With r²SCAN, we obtain for Sr2CuIn in Amm2 a ΔE<sub>f</sub> of -0.2 eV/atom.